Calculations on CoRuCaO6 (P-31m, No. 162) with PET-OMat-S (machine-learned potential) yield a conventional cell volume (Z = 2) of 221.9 Å³.
Calculations on ordered Ga0.6Al0.4P0.8Sb0.2 (R3m, No. 160) with GGA-PBEsol yield a conventional cell volume (hexagonal axes) of 653.7 Å³ and a number of atoms in the cell of 30.
Calculations on Cs5As3O10 (C2, No. 5) with r2SCAN+rVV10 yield a conventional cell volume (Z = 2) of 793.8 Å³.
Calculations on Li2CdTe2 (P21/m) with GGA-PBEsol yield a conventional cell volume of 260.2 Å³ and a number of atoms in the cell of 10.
Calculations on Sc3O (P6_322, No. 182) with r²SCAN yield a conventional cell volume of 144.1 Å³ and a number of formula units Z of 2.
Calculations on Ag2ZnCa3 (P4/mmm, No. 123) with TM yield a conventional cell volume (6 atoms) of 145.9 Å³.
Calculations on Mo6LuLa35O72 (P1, No. 1) with r²SCAN yield a conventional cell volume (114 atoms) of 1815 Å³ and a volume per atom of 15.92 Å³.
Calculations on HfSi2O6 (C2/c, No. 15) with r²SCAN yield a conventional cell volume of 456.1 Å³, a number of atoms in the cell of 36 and a volume per atom of 12.67 Å³.